Simulation summary

Formula; Space group; Method; Remark; Result
Sc2O3 (scandium oxide); P6/mmm, hexagonal; DFT (PBE); -; unit cell volume (Z = 1) 75.12 Å³
BeV2O6; P-1, triclinic; r²SCAN+U; -; "unit-cell volume 268.7 Å³; number of atoms in the cell 18"
Sc6Ge2PTe3; C2/m, monoclinic; DFT (r2SCAN); -; "conventional cell volume 549.0 Å³; number of formula units Z 2; volume per atom 22.88 Å³"
Cs4CaCl6; R-3c, rhombohedral; r²SCAN+rVV10; -; volume of the unit cell (hexagonal axes, Z = 6) 2379 Å³
AtO3H; P212121, orthorhombic; r²SCAN+D4; -; "volume of the conventional unit cell 243.4 Å³; number of atoms in the cell 20; volume per atom 12.17 Å³"
PbTiTeO6; P312, trigonal; DFT (r2SCAN); -; "unit cell volume 126.7 Å³; number of formula units Z 1"
TaNbSe; P4mm, tetragonal; vdW-DF3-opt1; -; volume of the conventional unit cell (6 atoms) 111.8 Å³
La3ScO6; Amm2, orthorhombic; MACE-MPA-0 (machine-learned potential); -; "unit cell volume (Z = 2) 319.3 Å³; volume per atom 15.97 Å³"
LiScSeS; P3m1, trigonal; r²SCAN+rVV10; -; "unit-cell volume (4 atoms) 83.08 Å³; volume per atom 20.77 Å³"
rock-salt strontium oxide; -; revTPSS; -; "conventional cell volume 139.0 Å³; number of formula units Z 4"
Au2In2TeSe3; P1; DFT (LDA); -; "cell volume 202.0 Å³; number of atoms in the cell 8; volume per atom 25.25 Å³"
zinc-blende ZnO; -; r²SCAN+D3(BJ)-ATM+SOC; -; cell volume V (Z = 4) 93.73 Å³
Cu2HgSiSeTe3; Cm, monoclinic; hybrid DFT (HSE06); -; unit cell volume (16 atoms) 428.1 Å³
In2Al5As4Bi3; R3m, rhombohedral; DFT (LDA); -; "unit cell volume (hexagonal axes) 1144 Å³; number of formula units Z 3"
LaYPd2; P21/m, monoclinic; DFT (r2SCAN); -; cell volume V (Z = 2) 191.2 Å³
ZrTi3TaN5; I4mm, tetragonal; MACE-MPA-0 (machine-learned potential); -; "cell volume V 209.7 Å³; number of atoms in the cell 20"
Ruddlesden–Popper Cs2SnI2Cl2; -; HSEsol; -; "cell volume V 578.6 Å³; number of formula units Z 2; volume per atom 41.33 Å³"
ZrIBr2; Amm2, orthorhombic; HSEsol; -; unit cell volume (Z = 4) 578.4 Å³
Ta3AlC2; P63/mmc, hexagonal; DFT (r2SCAN); -; "volume of the unit cell 158.4 Å³; number of atoms in the cell 12"
CaMg2VO4; Cmmm, orthorhombic; PET-OMat-S (machine-learned potential); not the ground state; "cell volume 178.3 Å³; number of atoms in the cell 16"
norbergite-type Al3BO6; -; DFT (r2SCAN); -; "unit cell volume 330.4 Å³; number of atoms in the cell 40"
K3Gd3O5NH; Cm; DFT (r2SCAN); -; unit cell volume (26 atoms) 410.0 Å³
BeNa2I3Br; Cm, monoclinic; SevenNet-l3i5 (machine-learned potential); -; unit-cell volume (14 atoms) 526.9 Å³
KRhPb3; Pm-3m, cubic; DFT (PBE); -; "conventional cell volume (Z = 1) 162.7 Å³; volume per atom 32.54 Å³"